DFT results

HfTiZr2Se2O10 (space group Cm) by r²SCAN+D3(BJ) → volume of the unit cell 412.5 Å³, number of formula units Z 2
delta-NW by HSE03 → unit cell volume 20.11 Å³, number of formula units Z 1
hexagonal AsBrHg3S4 (space group P6_3mc, no. 186) by OFR2 → volume of the unit cell (18 atoms) 451.8 Å³, volume per atom 25.10 Å³
triclinic CoIn2O8Rh (space group P-1, no. 2) by HSE06 → unit cell volume 133.2 Å³, number of atoms in the cell 12
tetragonal CrCs2I4 (space group I4/mmm, no. 139) by r²SCAN+U+rVV10 → unit cell volume 613.5 Å³, number of atoms in the cell 14, volume per atom 43.82 Å³
triclinic Br3ClS4Ti2 (space group P1, no. 1) by SevenNet-0+D3(BJ) (machine-learned potential) → volume of the conventional unit cell 223.6 Å³, number of formula units Z 1
cubic AuNNb3 (space group Pm-3m, no. 221) by LDA → cell volume V 73.21 Å³, number of atoms in the cell 5
orthorhombic AlFeLi2O4 (space group C222_1, no. 20) by r²SCAN+U → unit-cell volume 352.0 Å³, number of atoms in the cell 32
orthorhombic Au5Ca2Pt5 (space group Pmmm, no. 47) by r2SCAN → volume of the unit cell (12 atoms) 232.0 Å³
tetragonal FeInNV2 (space group P4/mmm, no. 123) by PBEsol → unit cell volume (Z = 1) 60.74 Å³
trigonal Sb2SiZn (space group P3m1, no. 156) by PBE → unit cell volume (4 atoms) 114.5 Å³, volume per atom 28.63 Å³
SrCr2O6 (space group C2/m) by r²SCAN+U → cell volume 228.1 Å³, number of formula units Z 2
Pd13Sn2 (space group P-1) by PBEsol → unit cell volume 226.7 Å³, number of formula units Z 1
monoclinic ordered Ti0.5Zr0.5N (space group C2/m, no. 12) by LDA → volume of the conventional unit cell 250.7 Å³, number of atoms in the cell 24, volume per atom 10.45 Å³
tetragonal Ba2O7SrTi2 (space group I4/mmm, no. 139) by r²SCAN+rVV10 → conventional cell volume 329.3 Å³, number of formula units Z 2
Ga4AlPSb4 (space group R3m) by HISS → volume of the conventional unit cell (hexagonal axes) 802.2 Å³, number of formula units Z 3
YCuSi (space group P63/mmc) by r²SCAN+rVV10 → volume of the unit cell 110.6 Å³, number of formula units Z 2
trigonal InTe3V (space group P3m1, no. 156) by PBE+D3(BJ) → volume of the conventional unit cell 146.9 Å³, number of atoms in the cell 5, volume per atom 29.37 Å³
orthorhombic B10Gd2Ni (space group Pbam, no. 55) by PBE+U → volume of the conventional unit cell (Z = 2) 258.4 Å³
trigonal ordered Ga0.625Al0.375Se (space group P3m1, no. 156) by PBE+D3(BJ) → unit cell volume 392.5 Å³, number of atoms in the cell 16
cubic B3Ba4LiN6 (space group Im-3m, no. 229) by BEEF-vdW → cell volume (28 atoms) 495.0 Å³, volume per atom 17.68 Å³
SeZn by Stillinger-Weber (force field) → cell volume 182.2 Å³, number of atoms in the cell 8, volume per atom 22.77 Å³
tetragonal KRbSn2 (space group I4_1/acd, no. 142) by r²SCAN+rVV10 → conventional cell volume 2513 Å³, number of formula units Z 16, volume per atom 39.27 Å³
cubic F6InLiRb2 (space group Fm-3m, no. 225) by N12 → cell volume V (Z = 4) 588.5 Å³, volume per atom 14.71 Å³